Nd2O3 (space group P-3m1)
functional: r2SCAN+rVV10
unit cell volume (5 atoms): 76.55 Å³

As₂Ga₇P₃Sb₂ (space group R3m, rhombohedral)
functional: PET-OMat-S (machine-learned potential)
unit cell volume (hexagonal axes): 1016 Å³
number of formula units Z: 3